{"formula": "Ba2Zn(BO3)2", "sg": "C2/m", "xc": "r2SCAN", "VB1–VB2 splitting [eV]": 0.10}
{"formula": "HfTiO4", "sg": "P-1", "xc": "r2SCAN", "VB1–VB2 splitting [eV]": 0.02}
{"formula": "CoGaWO6", "sg": "P42nm", "xc": "r2SCAN+U", "VB1–VB2 splitting [eV]": 0.00}
{"formula": "K3Li(SeO4)2", "sg": "P-3m1", "xc": "r2SCAN", "VB1–VB2 splitting [eV]": 0.00}
{"formula": "KCuTe", "sg": "P-6m2", "xc": "r2SCAN+rVV10", "VB1–VB2 splitting [eV]": 0.00}
{"formula": "SrSn(PO4)2", "sg": "C2/m", "xc": "r2SCAN", "VB1–VB2 splitting [eV]": 0.18}
{"formula": "BaGeF6", "sg": "Fm-3m", "xc": "r2SCAN", "VB1–VB2 splitting [eV]": 0.00}
{"formula": "Ba2DyNbO6", "sg": "Fm-3m", "xc": "r2SCAN", "VB1–VB2 splitting [eV]": 0.00}
{"formula": "Rb2TiIBr5", "sg": "I4mm", "xc": "r2SCAN+rVV10", "VB1–VB2 splitting [eV]": 0.00}
{"formula": "NaCN phase III", "xc": "r2SCAN", "VB1–VB2 splitting [eV]": 0.34}
{"formula": "ZnPt3O6", "sg": "Cmmm", "xc": "r2SCAN", "VB1–VB2 splitting [eV]": 1.19}
{"formula": "hexagonal YGaO3", "sg": "P63cm", "xc": "r2SCAN", "VB1–VB2 splitting [eV]": 0.00}
{"formula": "RaCu2O4", "sg": "I41/a", "xc": "r2SCAN", "VB1–VB2 splitting [eV]": 0.00}
{"formula": "BaSbO3", "sg": "C2/m", "xc": "r2SCAN", "VB1–VB2 splitting [eV]": 2.15}
{"formula": "AcUN3", "sg": "Pm-3m", "xc": "r2SCAN", "VB1–VB2 splitting [eV]": 0.00}
{"formula": "GeP2Se6", "sg": "R3", "xc": "r2SCAN+rVV10", "VB1–VB2 splitting [eV]": 0.02}
{"formula": "Li2PbZnO4", "sg": "P2/m", "xc": "r2SCAN", "VB1–VB2 splitting [eV]": 0.13}
{"formula": "CsYSe4", "sg": "P4/nbm", "xc": "r2SCAN+rVV10", "VB1–VB2 splitting [eV]": 0.72}
{"formula": "YMgO(BO3)", "sg": "Pnma", "xc": "r2SCAN", "VB1–VB2 splitting [eV]": 0.09}
{"formula": "Cs2AgCdCl5", "sg": "Cmc21", "xc": "r2SCAN+rVV10", "VB1–VB2 splitting [eV]": 0.00}
{"formula": "Na3La2HoSe6", "sg": "C2/m", "xc": "r2SCAN+rVV10", "VB1–VB2 splitting [eV]": 0.00}
{"formula": "C2H7AgN6O", "sg": "P21/c", "xc": "r2SCAN+rVV10", "VB1–VB2 splitting [eV]": 0.00}
{"formula": "In2SiF8", "sg": "C2/m", "xc": "r2SCAN+rVV10", "VB1–VB2 splitting [eV]": 2.24}
{"formula": "RhVO4", "sg": "Pnc2", "xc": "r2SCAN", "VB1–VB2 splitting [eV]": 0.90}
{"formula": "Ba3TaN3Cl2", "sg": "P63cm", "xc": "r2SCAN", "VB1–VB2 splitting [eV]": 0.02}
{"formula": "BaCo2P2", "sg": "P3221", "xc": "r2SCAN", "VB1–VB2 splitting [eV]": 0.00}
{"formula": "Mg2V2O7", "sg": "C2/c", "xc": "r2SCAN", "VB1–VB2 splitting [eV]": 0.00}
{"formula": "CsNa2PS4", "sg": "I-42m", "xc": "r2SCAN+rVV10", "VB1–VB2 splitting [eV]": 0.00}
{"formula": "Ba3Ca3As2P4", "sg": "P-62m", "xc": "r2SCAN+rVV10", "VB1–VB2 splitting [eV]": 0.00}
{"formula": "AgInS2", "sg": "R-3m", "xc": "r2SCAN", "VB1–VB2 splitting [eV]": 0.36}
{"formula": "Tl2PaF7", "sg": "C2/c", "xc": "r2SCAN", "VB1–VB2 splitting [eV]": 0.00}
{"formula": "GaPTeS3", "sg": "P1", "xc": "r2SCAN+rVV10", "VB1–VB2 splitting [eV]": 0.84}